## Ni4MgO8 in R-3m, no. 166, start: r²SCAN
spin-polarised G0W0@r2SCAN (with r2SCAN+U's spin-orbit coupling added) results
CBM spin splitting (G0W0+SOC, r²SCAN starting point): 0.00 eV
r2SCAN+G0W0+SOC separation between the conduction band edge and the lowest unoccupied d state: 0.00 eV